Ba₅Ho₈Zn₄O₂₁ (space group I4/m, tetragonal) | r2SCAN | mean on site force constant (Ba): 104 N/m | mean on site force constant (Ho): 252 N/m | mean on site force constant (Zn): 175 N/m | mean on site force constant (O): 147 N/m
Ta₂Se (space group P4/nmm, tetragonal) | r²SCAN+rVV10 | mean on site force constant (Ta): 216 N/m | mean on site force constant (Se): 132 N/m
NiIn2SnO6 (space group R3) | r²SCAN+U | mean on site force constant (Ni): 170 N/m | mean on site force constant (In): 265 N/m | mean on site force constant (Sn): 418 N/m | mean on site force constant (O): 201 N/m
PbReO4Cl (space group Pmn21) | r2SCAN | mean on site force constant (Pb): 55 N/m | mean on site force constant (Re): 1241 N/m | mean on site force constant (O): 302 N/m | mean on site force constant (Cl): 41 N/m
Cu2MgSnSe4 (space group P-42m) | r2SCAN | mean on site force constant (Cu): 59 N/m | mean on site force constant (Mg): 97 N/m | mean on site force constant (Sn): 165 N/m | mean on site force constant (Se): 122 N/m
sodium tetrasulfide (NaS₂) (space group I4̄2d, tetragonal) | r2SCAN | mean on site force constant (Na): 28 N/m | mean on site force constant (S): 130 N/m
aluminum monotelluride (AlTe) (space group P6₃/mmc, hexagonal) | r²SCAN+rVV10 | mean on site force constant (Al): 129 N/m | mean on site force constant (Te): 111 N/m
ordered BaSe₀.₈S₀.₂ (space group Immm, orthorhombic) | r²SCAN+rVV10 | mean on site force constant (Ba): 69 N/m | mean on site force constant (Se): 61 N/m | mean on site force constant (S): 53 N/m
M'-type dysprosium tantalate | r2SCAN | mean on site force constant (Dy): 227 N/m | mean on site force constant (Ta): 593 N/m | mean on site force constant (O): 236 N/m
KCa(NH₂)₃ (space group P2₁/c, monoclinic) | r2SCAN | mean on site force constant (K): 33 N/m | mean on site force constant (Ca): 130 N/m | mean on site force constant (N): 507 N/m | mean on site force constant (H): 248 N/m
3R-LaCuO₂ | r2SCAN | mean on site force constant (La): 176 N/m | mean on site force constant (Cu): 193 N/m | mean on site force constant (O): 170 N/m
RbSH (space group P21/m) | r²SCAN+rVV10 | mean on site force constant (Rb): 30 N/m | mean on site force constant (H): 139 N/m | mean on site force constant (S): 161 N/m
SrCr2SnO6 (space group R3) | r²SCAN+U | mean on site force constant (Sr): 162 N/m | mean on site force constant (Cr): 335 N/m | mean on site force constant (Sn): 369 N/m | mean on site force constant (O): 210 N/m
Cs₂NaC₆N₉ (space group P6₃/m, hexagonal) | r2SCAN | mean on site force constant (Cs): 26 N/m | mean on site force constant (Na): 50 N/m | mean on site force constant (C): 926 N/m | mean on site force constant (N): 601 N/m
tetrathallium mercury hexaiodide (Tl₄HgI₆) (space group P4/mnc, tetragonal) | r²SCAN+rVV10 | mean on site force constant (Tl): 20 N/m | mean on site force constant (Hg): 71 N/m | mean on site force constant (I): 39 N/m
L12 VRh₃ | r2SCAN | mean on site force constant (V): 109 N/m | mean on site force constant (Rh): 201 N/m